| compound | symmetry | method | net Bader charge of hydrogen [e] |
|---|---|---|---|
| KTcAgH₉ | Amm2 | r²SCAN | -0.25 |